Simulation summary

PdScF6 (P-1), (10-1) surface, ending in F over 2 F / r2SCAN meta-GGA / depth of empty surface states below the conduction band minimum 0.60 eV / azimuthally averaged tensile surface stress 0.7 N/m